Calculated properties

Within r2SCAN, the Mössbauer signal from 57Fe nuclei in Fe5MoTi2B2 (P4/mbm) is found to have a site-averaged ⁵⁷Fe isomer shift δIS referenced to bcc iron of -0.17 mm/s.